DFT results

1. Sc5HfAs6 (No. 12): r²SCAN 46 component of the elastic stiffness tensor in Voigt notation 19.3 GPa
2. Bi2OS2 (No. 129), oxygen vacancy: HSE (remark: further charges may be stable) charge-state transition level (2+/1+) referenced to the VBM 1.28 eV, charge-state transition level (2+/1+) under the CBM 0.00 eV, charge-state transition level (1+/0) referenced to the VBM 1.28 eV, donor ionization energy (1+/0) 0.00 eV
3. Cs2Ge2O3 (No. 166), using the Cs2Sn2O3 cell parameters: r²SCAN (remark: without LO-TO splitting) highest Γ-point phonon frequency 515 1/cm
4. NbS2Br2 (P-1), electrons: r2SCAN + spin-orbit coupling highest power factor normalised by the relaxation time at 300 K 9.1 ×10¹⁰ W/(m K² s), highest power factor normalised by the relaxation time at 600 K 17 ×10¹⁰ W/(m K² s), highest power factor normalised by the relaxation time at 900 K 21 ×10¹⁰ W/(m K² s)
5. Hf3SiO8 (No. 121): SevenNet-l3i5+D3(BJ) (machine-learned potential) formation energy -3.40 eV atom⁻¹
6. BaYCu2Si2 (No. 164), using the BaYCu2Ge2 cell parameters: HSE calculated band gap 0.00 eV
7. Y6PtAs2S3 (No. 12): r²SCAN CIE L* 56, CIELAB a* 3, b* -2, chroma in the CIE L*a*b* colour space 4
8. CaZn7O8 (No. 156): MS0 calculated minimum direct band gap 1.357 eV
9. Sr7PdGa16Te16Se16 (No. 3): HSEsol density 5.26 g/cm³, energy above the lowest-energy combination of other phases 42 meV per atom
10. CuOsCl6 (No. 12): r2SCAN+U+rVV10 size of the spin moment per copper atom with spin-orbit interaction included 0.59 μ_B, size of the spin moment per osmium atom with spin-orbit interaction included 1.02 μ_B
11. MnAlSn (No. 107): GGA-PBEsol calculated band gap 0.28 eV
12. GeIBr2 (No. 12), at 4 gigapascals: r2SCAN+D3(BJ) minimum optical phonon frequency ω_min at the Γ point (imaginary modes negative) 34.28 1/cm